Simulation summary

ilmenite-type cadmium metagermanate; the study of doping limits (r2SCAN, against HSE06's band edges); n-type doping limit below the conduction band minimum: -0.70 eV; p-type doping limit above the VBM: 1.36 eV